We ran SevenNet-0+D3(BJ) (machine-learned potential) on trigonal Ga1 In6 N8 Sc1 (#156) and found that its unit cell volume is 240.0 Å³ and its number of formula units Z is 1.